DFT results

| compound | space group | system | method | change in total supercell magnetisation on introducing a vacancy [μ_B] |
|---|---|---|---|---|
| tetragonal Ag₂MgGeSe₄ | I4̄ | neutral Ag vacancy | r2SCAN | 0.00 |